{"compound": "FeCo3Ni3B3", "space_group": "P63mc", "method": "DFT-r2SCAN", "magnetic moment per formula unit [μB]": 6.18}
{"compound": "mercury titanate", "space_group": "R-3", "method": "r2SCAN+U+rVV10", "magnetic moment per formula unit [μB]": 0.00}
{"compound": "ZnPdO3", "space_group": "R-3", "method": "vdW-DF-cx", "magnetic moment per formula unit [μB]": 0.00}
{"compound": "Y4ON3", "space_group": "Pm-3m", "method": "DFT-r2SCAN", "magnetic moment per formula unit [μB]": 0.00}